Calculated properties

Al1 Ca2 Pt4 Sn3 (space group No. 115); r2SCAN meta-GGA; energy width ΔE of the hyperbolic window: 0.00 eV; mean ε2 over 800–2500 nm (interband only, no Drude term): 41
Al1 Co6 Ge1 (space group No. 123); r2SCAN meta-GGA; energy width ΔE of the hyperbolic window: 0.00 eV; mean ε2 over 800–2500 nm (interband only, no Drude term): 22
Na1 Pd3 Sn2 (space group No. 183); r2SCAN meta-GGA; energy width ΔE of the hyperbolic window: 0.00 eV; mean ε2 over 800–2500 nm (interband only, no Drude term): 27
SrPd4P2 (space group Cmmm); r2SCAN meta-GGA; energy width ΔE of the hyperbolic window: 0.00 eV; mean ε2 over 800–2500 nm (interband only, no Drude term): 36
Pd2 Pt1 Rh2 (space group No. 63); r2SCAN meta-GGA; energy width ΔE of the hyperbolic window: 0.00 eV; mean ε2 over 800–2500 nm (interband only, no Drude term): 88
Ag4 Ca3 Si4 (space group No. 71); r2SCAN meta-GGA; energy width ΔE of the hyperbolic window: 0.00 eV; mean ε2 over 800–2500 nm (interband only, no Drude term): 22
Mg6Pt5Ag (space group P2/m); r2SCAN meta-GGA; energy width ΔE of the hyperbolic window: 0.00 eV; mean ε2 over 800–2500 nm (interband only, no Drude term): 33
O1 P1 Sc2 (space group No. 166); r2SCAN meta-GGA; energy width ΔE of the hyperbolic window: 0.00 eV; mean ε2 over 800–2500 nm (interband only, no Drude term): 10
Ag1 Au3 Sc4 (space group No. 166); r2SCAN meta-GGA; energy width ΔE of the hyperbolic window: 0.00 eV; mean ε2 over 800–2500 nm (interband only, no Drude term): 23
Au5 Ga2 Sr1 (space group No. 71); r2SCAN meta-GGA; energy width ΔE of the hyperbolic window: 0.00 eV; mean ε2 over 800–2500 nm (interband only, no Drude term): 41
Ag5 Sn1 Zn2 (space group No. 139); r2SCAN meta-GGA; energy width ΔE of the hyperbolic window: 0.00 eV; mean ε2 over 800–2500 nm (interband only, no Drude term): 41
LaZr4Se8 (space group R-3m); r2SCAN+rVV10; energy width ΔE of the hyperbolic window: 0.73 eV; mean ε2 over 800–2500 nm (interband only, no Drude term): 2.5